Compound & Symmetry & Case & Theory & Enthalpy relative to the P42/mnm phase [meV per atom] \\
\hline
In$_{3}$Rh & #62 & P = 4 GPa & PET-MAD-S 1.6 (machine-learned potential) & -14.33 \\